| crystal | space group | method | result |
|---|---|---|---|
| Ir$_{2}$CoNiAl$_{4}$ | P4mm | PET-OMat-S (machine-learned potential) | unit cell volume (Z = 1) 102.5 Å³ |
| Hg$_{2}$Zn$_{2}$TeS$_{3}$ | Cm | PBEsol | unit cell volume 385.5 Å³; number of atoms in the cell 16 |
| Cd3SSe2 | Cc | PBEsol | unit cell volume (24 atoms) 646.1 Å³ |
| Zn4SSe2Te | Pm | PBE | unit cell volume 193.1 Å³; number of formula units Z 1; volume per atom 24.14 Å³ |